Calculated properties

| Crystal | Space group | Case | Method | Remark | Result |
|---|---|---|---|---|---|
| NiTe2 | Pa-3 | - | PBEsol | doubtful: the k-mesh, or the interpolation on it, may be too coarse | average linear thermal expansion coefficient at 300 K 13.51 ppm/K; macroscopic Grüneisen parameter at 300 K 1.954 |
| VIrBe4 | F-43m | - | r2SCAN | - | net magnetic moment μ 0.32 μ_B/atom |
| SrPtCuAl5 | Imm2 | (010) surface, 18.2 Å film | BEEF-vdW | doubtful: it includes the strain energy of another functional's geometry | specific surface energy 1.22 J/m² |
| Na2CoV2O4F6·2H2O | P21/c | - | r2SCAN+U | - | H 1s orbital occupancy per atom 0.3; centre of gravity of the occupied H 1s states with respect to the top of the valence band -7.66 eV; F 2p orbital occupancy per atom 5.6; centre of gravity of the occupied F 2p states with respect to the top of the valence band -3.96 eV |
| NdMg5Ni | Cmcm | - | r2SCAN | - | heat of formation -0.13 eV/atom |
| Ba2GaBi5 | I4mm | Sb substituting for Bi (12-fold site), 1 in 20 | PBEsol | doubtful | energy of substitution -0.12 eV |
| Ba2CaPaO6 | P21/c | - | r2SCAN | - | heat of formation -3.24 eV/atom |
| MgPd6Cu2 | P-3m1 | - | r2SCAN | - | lightness (L*) 82; colour parameter a* 2; CIELAB b* 5; CIELAB chroma C* 5 |